First-principles data

Formula & Space group & Case & Theory & Remark & Result \\
\hline
SrZr$_{0.625}$Hf$_{0.375}$O$_3$ & #140 & substitutionally disordered alloy & DFT (r2SCAN) & The cell didn't keep the structure that is given, since the atoms of one kind of site moved 0.36 Å together, so its values are those of a distorted form & alloy formation energy relative to the end members -4.3 meV per atom; solid-solution interaction parameter W -0.091 eV per shared site; volumetric mass density 6.23 g/cm3; volume in excess of the Vegard's law prediction 0.0 % \\
tetragonal LaFeAsO & #129 & (113) face, terminated by Fe$_2$As$_{1.5}$ (out of Fe$_2$As$_2$) over La and, on the other side, terminated by 0.5 As (out of Fe$_2$As$_2$) over La & DFT (r2SCAN) & - & average surface energy 1.12 J/m^2; bulk CBM minus lowest unoccupied surface-state energy 0.16 eV; tensile surface stress averaged over both faces and all in-plane directions 0.3 N/m \\